With r2SCAN, we obtain for magnesium boronitride [P4/mmm, no. 123] (biaxially strained by +0.8% in the (001) plane) a lattice constant a of 3.102 Å, a length of lattice vector c of 7.824 Å, a D_calc of 2.774 g/cm^3, a mean nearest-neighbour (NN) spacing of 1.750 Å, a smallest first-neighbour distance of magnesium of 2.010 Å and a maximum distance from Mg to its first-shell neighbors of 2.264 Å. Experiment gives Mg3BN3 (tetragonal, high-pressure phase) a density of 2.8 g/cm³ (calculated from lattice parameters).
With r2SCANh, we obtain for Ta2Ba5O10 [Cmc2_1, no. 36] an ε_inf of 3.78, a lowest optical phonon frequency at Γ of -74 cm-1 and a highest zone-centre vibrational frequency including the LO shift of 816 cm-1.
With r2SCAN+rVV10, we obtain for HfAg3Te4 [P-43m, no. 215] a principal EFG component Vzz at the Ag site of -2.93 ×10²¹ V/m², a silver electric field gradient (EFG) asymmetry parameter of 0.00, a principal EFG component Vzz at the Hf site of 0.00 ×10²¹ V/m², a principal EFG component Vzz at the Te site of -19.5 ×10²¹ V/m² and a tellurium electric field gradient (EFG) asymmetry parameter of 0.00.
With r2SCAN+rVV10, we obtain for HfTe4 [P4/mcc] a bulk modulus of 32 GPa.
With PBEsol, we obtain for CaSc2SnO6 [R3] a lowest zone-centre optic mode frequency (negative when imaginary) of 168.3 cm-1, an ε∞ (isotropic average) of 4.436, a long-wavelength refractive index n∞ averaged over polarisation directions of 2.106 and a Δn (ne − no) of -0.072.
Calculations on Ru3Ti2Sb2 [R3m, no. 160] with r2SCAN yield a bulk-to-shear modulus ratio of 2.08, a longitudinal sound velocity of 5.91 km s⁻¹, a transverse sound velocity of 3.20 km s⁻¹, a mean sound velocity vm of 3.57 km s⁻¹, a Debye temperature of 415 K and a theoretical minimum κL of 1.0 W/mK.
Calculations on ZnTiF6·6H2O [R-3, no. 148] with r2SCAN+rVV10 yield a hole effective mass mh* in the (001) plane of 8.0 m_0 and an effective hole mass along the crystallographic c axis of 14 m_0.
With r2SCAN+D3(BJ)+SOC, we obtain for C28H10F8S4 [P21/c] an effective mass of electrons of 4.03 m_0.